Computed values

CaSnTe2 [P4/mmm] was studied in PET-MAD-S 1.6 (machine-learned potential), where its incompressibility equals 42 GPa.